{"formula": "tetragonal TiMnAu4Zn2", "sg": "P4/mmm", "xc": "PBEsol", "unit-cell volume (Z = 1) [Å³]": 125.4, "volume per atom [Å³]": 15.68}
{"formula": "orthorhombic SrZn2O3", "sg": "Immm", "xc": "rigid-ion Morse (force field)", "unit-cell volume (12 atoms) [Å³]": 144.9}
{"formula": "Mg2AgAuS4", "sg": "Cmmm", "xc": "MACE-MPA-0 (machine-learned potential)", "unit-cell volume [Å³]": 334.4, "number of formula units Z": 2, "volume per atom [Å³]": 20.90}
{"formula": "tetragonal Sn5STe4", "sg": "I4/mmm", "xc": "PBE", "unit-cell volume (20 atoms) [Å³]": 629.2}
{"formula": "TiMo", "sg": "Pm-3m", "xc": "EAM (force field)", "unit-cell volume [Å³]": 32.75, "number of atoms in the cell": 2, "volume per atom [Å³]": 16.38}
{"formula": "tetragonal rutile vanadium dioxide", "xc": "PET-OMat-S (machine-learned potential)", "remark": "doubtful: it relaxed to a cell whose proportions differ from the given one's by over 8%", "unit-cell volume [Å³]": 61.81, "number of formula units Z": 2}
{"formula": "hexagonal Th3Ir2AgGa3", "sg": "P-62m", "xc": "r2SCAN", "unit-cell volume [Å³]": 191.2, "number of formula units Z": 1}
{"formula": "cubic molybdenum trioxide", "xc": "PET-MAD-S 1.6 (machine-learned potential)", "unit-cell volume [Å³]": 54.50, "number of atoms in the cell": 4, "volume per atom [Å³]": 13.63}
{"formula": "rhombohedral MgSiO3 (magnesium metasilicate)", "sg": "R32", "xc": "r2SCAN", "unit-cell volume (hexagonal axes, 30 atoms) [Å³]": 259.2}
{"formula": "trigonal SnSiC2", "sg": "P3m1", "xc": "LDA", "unit-cell volume [Å³]": 102.9, "number of atoms in the cell": 8}
{"formula": "tetragonal SrZn2SnGe", "sg": "I4mm", "xc": "LDA", "unit-cell volume [Å³]": 211.0, "number of atoms in the cell": 10, "volume per atom [Å³]": 21.10}
{"formula": "monoclinic InAl2Sb3", "sg": "Cc", "xc": "MACE-MPA-0 (machine-learned potential)", "unit-cell volume (Z = 4) [Å³]": 762.0}
{"formula": "rhombohedral Cu4PbP10", "sg": "R3m", "xc": "PET-MAD-S 1.6 (machine-learned potential)", "unit-cell volume (hexagonal axes, 45 atoms) [Å³]": 841.5, "volume per atom [Å³]": 18.70}
{"formula": "trigonal TiO2 (titanium dioxide)", "sg": "P3221", "xc": "LDA", "unit-cell volume (Z = 3) [Å³]": 136.7}
{"formula": "rhombohedral Zn5SSe3Te", "sg": "R3m", "xc": "PBEsol", "unit-cell volume (hexagonal axes) [Å³]": 683.0, "number of formula units Z": 3}
{"formula": "trüstedtite (trinickel tetraselenide)", "xc": "r2SCAN", "unit-cell volume (56 atoms) [Å³]": 984.5, "volume per atom [Å³]": 17.58}
{"formula": "monoclinic K3Mo10O30", "sg": "C2/m", "xc": "HSE06+D3", "unit-cell volume (Z = 2) [Å³]": 1181}
{"formula": "orthorhombic Zr3AgAu5Al3", "sg": "Imm2", "xc": "optB88-vdW", "unit-cell volume (24 atoms) [Å³]": 441.7}
{"formula": "IrSn2", "sg": "Fm-3m", "xc": "MS2", "unit-cell volume [Å³]": 252.9, "number of atoms in the cell": 12}
{"formula": "trigonal U(HPO3)2 (uranium(IV) phosphite)", "sg": "P-3m1", "xc": "r2SCAN+rVV10", "unit-cell volume (Z = 1) [Å³]": 149.1}
{"formula": "PtSi4C4Sn", "sg": "P3m1", "xc": "PET-OMat-S (machine-learned potential)", "unit-cell volume [Å³]": 129.8, "number of formula units Z": 1, "volume per atom [Å³]": 12.98}
{"formula": "orthorhombic Y2HfN", "sg": "Immm", "xc": "r2SCAN", "unit-cell volume [Å³]": 176.8, "number of atoms in the cell": 8}
{"formula": "trigonal SnCl2 (stannous chloride)", "sg": "P-3m1", "xc": "rVV10", "unit-cell volume (3 atoms) [Å³]": 89.57}
{"formula": "orthorhombic GaB7N8", "sg": "Imm2", "xc": "rev-vdW-DF2", "unit-cell volume [Å³]": 312.6, "number of formula units Z": 2}
{"formula": "orthorhombic Sc2InGaN4", "sg": "Pmmm", "xc": "LDA", "unit-cell volume [Å³]": 87.39, "number of atoms in the cell": 8}
{"formula": "orthorhombic HfIr2VO8", "sg": "C222", "xc": "PET-OMat-S (machine-learned potential)", "unit-cell volume (Z = 2) [Å³]": 302.0}
{"formula": "orthorhombic Zr2Be2Zn", "sg": "Cmmm", "xc": "r2SCAN", "unit-cell volume [Å³]": 154.8, "number of atoms in the cell": 10}
{"formula": "hexagonal Pt5Rh", "sg": "P-62m", "xc": "PET-OMat-S (machine-learned potential)", "unit-cell volume [Å³]": 92.68, "number of atoms in the cell": 6}
{"formula": "La2BCl", "sg": "R-3m", "xc": "LAK", "unit-cell volume (hexagonal axes, 12 atoms) [Å³]": 324.9}
{"formula": "tetragonal ZrAgGa2", "sg": "P4/mmm", "xc": "r2SCAN", "unit-cell volume [Å³]": 70.06, "number of atoms in the cell": 4}
{"formula": "monoclinic CuSiB6S2", "sg": "C2/m", "xc": "r2SCAN+rVV10", "unit-cell volume (Z = 4) [Å³]": 454.4}
{"formula": "calcite-type aluminum orthoborate", "xc": "r2SCAN+rVV10", "unit-cell volume (hexagonal axes, 30 atoms) [Å³]": 236.0}